Ba4Zr3TiO12 in Im-3m, #229 was studied in r2SCAN+rVV10, where its unit cell volume (40 atoms) equals 568.4 Å³.
CaMgAuSi2 in I-4m2, #119 was studied in PBEsol, where its unit cell volume equals 190.4 Å³ and its number of formula units Z equals 2.